DFT results

According to GAM, chalcopyrite-type zinc tin antimonide ((110) plane strained biaxially by +1.5%, remaining dimensions unchanged) has a lowest Γ-point phonon frequency excluding acoustic modes (imaginary reported as negative) of 50.62 1/cm.
At the LDA level, alpha-Cr2Ti shows a near-Fermi-level density of states (DOS, window half-width ≈ 0.4 eV) of 0.696 states/eV per atom.
According to B3LYP, BeMgP4Sn2 (I-4, No. 82) has an E_f of -0.38 eV atom⁻¹.
According to r2SCAN, CaN2ScSr (P3m1, No. 156) has a net spin moment of 0.00 μB per atom.
At the r2SCAN level, AlTaO4 (Pnc2) shows a valence-band Fröhlich constant of 3.71, an E_b (hole polaron) of 331 meV and an averaged LO-phonon energy E_LO of 84 meV.
At the r²SCAN+rVV10 level, Br6Pb2Sn (R-3m, No. 166) (at 2 GPa) shows a lowest Γ-point phonon frequency excluding acoustic modes (imaginary reported as negative) of 22.70 1/cm.
At the r²SCAN+rVV10 level, Bi2Ir3Ta3 (P21/c, No. 14) shows a volume per atom of 20.5 Å³ per atom.
At the r²SCAN+U level, NiV2O6 (C2/m) shows a hole effective mass along a of 1.6 m0, a b-axis hole mass m_h,b of 7.2 m0 and an out-of-plane hole effective mass (⊥ ab) of 19 m0.